Crystal & Symmetry & Case & Theory & Remark & Result \\
\hline
9R-barium metasilicate & - & C replacing O, Wyck. 9e, frac. coords 0.5 0 0, defect's lowest-energy growth limit & r2SCAN with HSE06 band edges & further charges may be stable & formation energy at the VBM for charge state 0 3.08 eV; formation energy at the VBM for charge state -1 5.98 eV; formation energy at the VBM for charge state -2 9.49 eV \\
BiBaBS4 & C2/m & Cr replacing Bi, under the most favorable growth conditions for the defect & r2SCAN with HSE06 band edges & - & formation energy at the VBM for charge state +3 -1.68 eV; formation energy at the VBM for charge state +2 -0.97 eV; formation energy at the VBM for charge state +1 0.40 eV; formation energy at the VBM for charge state 0 1.11 eV; formation energy at the VBM for charge state -1 2.77 eV \\
Ca3SiO & Imma & O interstitial, under the most favorable growth conditions for the defect & r2SCAN with HSE06 band edges & further charges may be stable & formation energy at the VBM for charge state 0 1.92 eV \\
BaB2Se4 & Cc & Se interstitial, under the most favorable growth conditions for the defect & r2SCAN+rVV10 with HSE06 band edges & - & formation energy at the VBM for charge state +2 -0.17 eV; formation energy at the VBM for charge state +1 0.55 eV; formation energy at the VBM for charge state 0 0.87 eV; formation energy at the VBM for charge state -1 3.02 eV; formation energy at the VBM for charge state -2 5.42 eV \\
Zr2ON2 & P1 & Tb replacing Zr, 1a site, fractional coordinates 0.79, 0.32, 0.04, growth limit where the defect forms most readily & r2SCAN with HSE06 band edges & further charges may be stable & formation energy at the VBM for charge state 0 2.74 eV; formation energy at the VBM for charge state -1 2.87 eV \\
NbO5As & P4/n & Si replacing As, under the most favorable growth conditions for the defect & r2SCAN with HSE06 band edges & - & formation energy at the VBM for charge state +1 2.11 eV; formation energy at the VBM for charge state 0 2.14 eV; formation energy at the VBM for charge state -1 3.17 eV \\
Cu2CaO4 & I41/a & Cu antisite on the Ca site, μi fixed by the host's decomposition phases & r2SCAN with HSE06 band edges & - & formation energy at the VBM for charge state 0 1.98 eV; formation energy at the VBM for charge state -1 3.96 eV \\
SnHf3O8 & P2 & O vacancy, Wyck. 2e, frac. coords 0.23 0.92 0.33, defect's lowest-energy growth limit & r2SCAN with HSE06 band edges & further charges may be stable & formation energy at the VBM for charge state +2 -3.64 eV; formation energy at the VBM for charge state +1 -0.82 eV; formation energy at the VBM for charge state 0 1.91 eV \\
K3AlP2 & P-1 & interstitial Al, in the growth that favours it most & r2SCAN+rVV10 with HSE06 band edges & - & formation energy at the VBM for charge state +1 1.05 eV \\
zinc oxysulfate & P21/m & Mg replacing Zn, Wyck. 2e, frac. coords 0.17 0.25 0.78, defect's lowest-energy growth limit & r2SCAN with HSE06 band edges & - & formation energy at the VBM for charge state 0 0.08 eV \\
La4Si2O7Se3 & I41/amd & La vacancy, 16h position, fractional coordinates 0, 0.01, 0.33, optimal growth conditions for forming this defect & r2SCAN with HSE06 band edges & further charges may be stable & formation energy at the VBM for charge state +1 2.52 eV; formation energy at the VBM for charge state -1 3.83 eV; formation energy at the VBM for charge state -2 4.16 eV; formation energy at the VBM for charge state -3 5.21 eV \\
SnSrS3 & Pnma & interstitial H atom, under the most favorable growth conditions for the defect & r2SCAN with HSE06 band edges & further charges may be stable & formation energy at the VBM for charge state +1 -0.05 eV; formation energy at the VBM for charge state -1 3.25 eV \\
Na5Nd4Si4O16F & I-4 & Nd vacancy, in the growth that favours it most & r2SCAN with HSE06 band edges & further charges may be stable & formation energy at the VBM for charge state 0 6.30 eV; formation energy at the VBM for charge state -1 7.44 eV; formation energy at the VBM for charge state -2 8.74 eV; formation energy at the VBM for charge state -3 11.35 eV \\
Ti2In2O7 & C2/m & Mg replacing In, under the most favorable growth conditions for the defect & r2SCAN with HSE06 band edges & - & formation energy at the VBM for charge state +2 0.61 eV; formation energy at the VBM for charge state 0 2.11 eV; formation energy at the VBM for charge state -1 3.12 eV \\
Si2(CN2)N2 & Aea2 & S on N's site, site 8b at 0.03 0.09 0.06, in equilibrium with the phases into which the crystal would decompose & r2SCAN with HSE06 band edges & - & formation energy at the VBM for charge state +1 -0.17 eV; formation energy at the VBM for charge state 0 2.45 eV; formation energy at the VBM for charge state -1 6.15 eV \\
RbSn2P3O12 & R-3 & Ba replacing Rb, 3a site, fractional coordinates 0, 0, 0, growth limit where the defect forms most readily & r2SCAN with HSE06 band edges & - & formation energy at the VBM for charge state +1 -3.60 eV; formation energy at the VBM for charge state -1 6.26 eV \\
silver carbonate & P21/m & interstitial H atom, μi fixed by the host's decomposition phases & r2SCAN with HSE06 band edges & further charges may be stable & formation energy at the VBM for charge state +1 0.48 eV; formation energy at the VBM for charge state -1 3.59 eV \\
Ba2SeS & R-3m & Se interstitial, under the most favorable growth conditions for the defect & r2SCAN+rVV10 with HSE06 band edges & - & formation energy at the VBM for charge state +2 0.38 eV \\
Ga2SiS & I-42d & Gd replacing Ga, under the most favorable growth conditions for the defect & r2SCAN with HSE06 band edges & - & formation energy at the VBM for charge state +2 1.87 eV; formation energy at the VBM for charge state +1 2.40 eV; formation energy at the VBM for charge state 0 2.86 eV; formation energy at the VBM for charge state -1 4.87 eV; formation energy at the VBM for charge state -2 7.24 eV \\
magnesium boron nitride & P4/mmm & N vacancy, Wyckoff 1c, x = 0.5, y = 0.5, z = 0, in the chemical potential limit that most favors the defect & r2SCAN with HSE06 band edges & further charges may be stable & formation energy at the VBM for charge state +3 -1.55 eV; formation energy at the VBM for charge state +2 -1.41 eV; formation energy at the VBM for charge state +1 -0.54 eV; formation energy at the VBM for charge state 0 0.69 eV \\
α-magnesium sesquicarbide & - & interstitial H atom, under the most favorable growth conditions for the defect & r2SCAN with HSE06 band edges & - & formation energy at the VBM for charge state +1 0.30 eV; formation energy at the VBM for charge state 0 1.74 eV; formation energy at the VBM for charge state -1 3.39 eV \\
thenardite-type silver sulphate & - & Ag vacancy, under the most favorable growth conditions for the defect & r2SCAN with HSE06 band edges & further charges may be stable & formation energy at the VBM for charge state 0 0.26 eV; formation energy at the VBM for charge state -1 1.38 eV \\
AgAsTeO6 & P-31c & O vacancy, μi fixed by the host's decomposition phases & r2SCAN with HSE06 band edges & further charges may be stable & formation energy at the VBM for charge state 0 1.44 eV \\
Cs2I4O11 & P21/c & O interstitial, μi fixed by the host's decomposition phases & r2SCAN with HSE06 band edges & - & formation energy at the VBM for charge state +2 -1.58 eV; formation energy at the VBM for charge state +1 -0.20 eV; formation energy at the VBM for charge state -1 3.91 eV; formation energy at the VBM for charge state -2 4.89 eV \\
TiMg3BaN4 & Cm & Ti vacancy, under the most favorable growth conditions for the defect & r2SCAN with HSE06 band edges & further charges may be stable & formation energy at the VBM for charge state -4 12.44 eV \\
MgLi2Br4 & Cmmm & Li antisite on the Mg site, under the most favorable growth conditions for the defect & r2SCAN with HSE06 band edges & further charges may be stable & formation energy at the VBM for charge state 0 1.42 eV; formation energy at the VBM for charge state -1 2.92 eV \\
diopside-type MgCaGe2O6 & - & Al replacing Mg, under the most favorable growth conditions for the defect & r2SCAN with HSE06 band edges & - & formation energy at the VBM for charge state +1 -2.98 eV \\
barium metatantalate & P-31m & Ba interstitial, under the most favorable growth conditions for the defect & r2SCAN with HSE06 band edges & further charges may be stable & formation energy at the VBM for charge state +2 -4.83 eV; formation energy at the VBM for charge state 0 4.86 eV \\
ferroelectric lithium niobate & R3c & Ce replacing Li, under the most favorable growth conditions for the defect & r2SCAN with HSE06 band edges & further charges may be stable & formation energy at the VBM for charge state +4 -9.11 eV; formation energy at the VBM for charge state +3 -9.34 eV; formation energy at the VBM for charge state +2 -6.16 eV \\
GaPoBr & P21/c & Sn replacing Ga, under the most favorable growth conditions for the defect & r2SCAN+rVV10 with HSE06 band edges & - & formation energy at the VBM for charge state +1 -0.46 eV; formation energy at the VBM for charge state 0 0.72 eV; formation energy at the VBM for charge state -1 2.20 eV \\
SrBaGeS4 & P21/m & S vacancy, Wyckoff position 4f (0.5, 0.01, 0.25), growth conditions most favorable for the defect & r2SCAN+rVV10 with HSE06 band edges & further charges may be stable; By its imaginary polar vibration the perfect crystal would distort at 0 K, and these numbers are for the undistorted form & formation energy at the VBM for charge state +2 -1.21 eV; formation energy at the VBM for charge state +1 0.21 eV; formation energy at the VBM for charge state 0 1.12 eV \\
GaInAg2Te4 & I-4 & vanadium replacing Ga, under the most favorable growth conditions for the defect & r2SCAN+rVV10 with HSE06 band edges & further charges may be stable & formation energy at the VBM for charge state +2 1.29 eV; formation energy at the VBM for charge state +1 0.80 eV; formation energy at the VBM for charge state 0 0.78 eV; formation energy at the VBM for charge state -1 1.88 eV; formation energy at the VBM for charge state -2 3.93 eV \\